Simulation summary

With r2SCAN, we obtain for amorphous Zr67W28Ir5 (remark: a learned potential made the glass; some cells are partly ordered; this method failed its lab check) a total thermal conductivity (100 K) of 2.04 W/(m K), a total thermal conductivity (150 K) of 2.90 W/(m K), a total thermal conductivity (200 K) of 3.73 W/(m K), a total thermal conductivity (250 K) of 4.56 W/(m K), a total thermal conductivity (400 K) of 7.06 W/(m K) and a total thermal conductivity (500 K) of 8.76 W/(m K). With r2SCAN, we obtain for non-crystalline TaTiNi (atomic ratio Ta:Ti:Ni = 48:31:21) (remark: a learned potential made the glass; this method failed its lab check) a total thermal conductivity (100 K) of 1.97 W/(m K), a total thermal conductivity (150 K) of 2.80 W/(m K), a total thermal conductivity (200 K) of 3.61 W/(m K), a total thermal conductivity (250 K) of 4.41 W/(m K), a total thermal conductivity (400 K) of 6.84 W/(m K) and a total thermal conductivity (500 K) of 8.48 W/(m K).